First-principles data

Sr3GeO5 (I4cm, No. 108); r2SCAN+rVV10; K0: 87 GPa
Mg2HgZn5S8 (P3m1, No. 156); GGA-PBEsol; K0: 69 GPa
Sr2Ca2Zn2Bi3As (Cm, No. 8); GGA-PBEsol; K0: 39 GPa
Zr3Te2 (I4/mmm, No. 139); optPBE-vdW; K0: 41 GPa
bøgvadite (Na2Ba2SrAl4F20); r²SCAN; K0: 67 GPa
Rb2ReF6 (P-3m1, No. 164); SevenNet-0+D3(BJ) (machine-learned potential); K0: 26 GPa
Cu3NiF6 (P-1, No. 2); r2SCAN+U; K0: 41 GPa
GdFeO3 (Pnma, No. 62); optB88-vdW, under hydrostatic pressure; K0: 173 GPa; vs experimental value: bulk modulus = 182 GPa (GdFeO3-type perovskite, isothermal, from high-pressure compression)
B6P5Sb (Cm, No. 8); PET-OMAD-S (machine-learned potential); K0: 149 GPa
Sc3AuAl3Ge2 (P-62m, No. 189); r²SCAN; K0: 103 GPa
La3Ag3Au2 (P-62m, No. 189); r²SCAN; K0: 67 GPa
Ti2MnNiRh2Al2 (P-4m2, No. 115); r²SCAN; K0: 200 GPa
FeTaO4 (C2/m); r2SCAN+U; K0: 188 GPa
ordered Ge0.875Si0.125O2 (Pmmm, No. 47); r²SCAN; K0: 258 GPa
Li2MgH4 (Cmmm, No. 65); r2SCAN+rVV10; K0: 30 GPa
Nb4N5 (I4/m, No. 87); r2SCAN+rVV10; K0: 295 GPa
Cd(C4H3N2Cl)2(SCN)2 (P-1, No. 2); r2SCAN+rVV10; K0: 13 GPa
La5YTe6 (C2/m, No. 12); r2SCAN+rVV10; K0: 62 GPa
Y2BeO4 (Fddd, No. 70); r²SCAN; K0: 158 GPa
half-Heusler ScPtSb; r²SCAN; K0: 124 GPa
TaW3 (R-3m, No. 166); r²SCAN; K0: 291 GPa
AcHf2N3 (P63/mmc, No. 194); r²SCAN; K0: 186 GPa
hexagonal ZrO (P-62m); r²SCAN; K0: 211 GPa
SiPN3 (Pmn21, No. 31); r²SCAN; K0: 151 GPa